DFT results

AuBaSbTe3 (P21/m, no. 11) / HSEsol / theoretical E_g (direct) 0.790 eV